Computed values

According to r2SCAN+U, Cs2TlNpBr6 in Pmmn has a volume of the conventional unit cell (20 atoms) of 905.2 Å³ and a volume per atom of 45.26 Å³. At the DFT (r2SCAN) level, ThPaZr₂Sb₂ in I4mm shows a volume of the conventional unit cell (Z = 2) of 316.7 Å³. At the hybrid DFT (HSE06) level, TiNb3Co2Si4 in C2 shows a volume of the conventional unit cell (Z = 2) of 275.2 Å³ and a volume per atom of 13.76 Å³. According to DFT (r2SCAN), Sr₂Lu₂O₅ in Cmc2₁ has a volume of the conventional unit cell (36 atoms) of 538.9 Å³.